Crystal & Space group & System & Method & Remark & Result & expt. \\
\hline
(110) MnP-type WP surface & - & 5.6 Å thin film & HSE06 & - & work function 4.67 eV & - \\
amorphous 47.1In2O3·52.9SnO2 & - & - & r2SCAN+rVV10 & a learned potential made the glass & density 6.727 g/cm³; Young's modulus 119.078 GPa; mean coordination of the cations 5.702; mean bond length 2.122 Å; formation energy -1.773 eV/atom & - \\
m-ZrO2 & - & Y-Al pair (Y_{Zr}–Al_{Zr}) & HSE06 & the host may rearrange around Al_Zr–Y_Zr(0) & metastable transition level above valence band (0/-1) 1.82 eV; metastable transition level below conduction band (0/-1) 3.39 eV & - \\
Co4LaB & P6/mmm & - & r2SCAN + spin-orbit coupling & - & spin magnetisation 0.65 T & saturation moment per atom 0.533 μB (CeCo4B type) \\
Be2ZnMgSe4 & I-4 & - & PET-MAD-S 1.6+D3(BJ) (machine-learned potential) & - & volume 20.2 Å³ per atom & - \\
Ga4GeSb2Se & I-42m & - & r2SCAN+rVV10 & - & shear modulus 35 GPa; Young's modulus 87 GPa & - \\
Tl3SeO4F & P-43m & - & r²SCAN & - & electrons per atom (filled shells, Tl 6s) 1.8; band centre from the valence band top (filled shells, Tl 6s) -2.66 eV; electrons per atom (filled shells, Tl 6p) 0.5; band centre from the valence band top (filled shells, Tl 6p) -3.13 eV; electrons per atom (filled shells, Se 4p) 1.4; band centre from the valence band top (filled shells, Se 4p) -5.81 eV & - \\
VMgBaF7 & P21/c & - & r2SCAN+U & - & elastic constant (C46) -8.5 GPa & - \\